crystal	space group	system	functional	remark	result
BaLaCuO2(BO3)	P4bm	at T = 300 K	r2SCAN meta-GGA	-	median group velocity v_g of the heat carriers in the most thermally resistive direction 2.2 km s⁻¹; τ_median of heat carriers along the axis of smallest κ 10 ps
CuAlCr4Te8	F-43m	-	r2SCAN+rVV10	-	average QTAIM charge of Cu 0.25 e; average QTAIM charge of Al 1.98 e; average QTAIM charge of Cr 1.02 e; average QTAIM charge of Te -0.79 e
BaIn(AsO4)2	C2/m	-	r2SCAN meta-GGA	-	main component V_zz of the EFG tensor at Ba -17.1 ×10²¹ V/m²; EFG asymmetry (Ba) 0.05; Ba quadrupolar coupling magnitude 97.4 MHz; Ba NQR frequency ν_NQR (highest line) 48.7 MHz; main component V_zz of the EFG tensor at In -3.74 ×10²¹ V/m²; EFG asymmetry (In) 0.34
scandium oxychloride	Pmmn	Mg incorporated on the Sc sublattice (Mg_{Sc})	r2SCAN+rVV10 with HSE06 band edges	further charges may be stable	300 K emission peak width (FWHM) for capture of a CBM electron by the 0 charge state 0.58 eV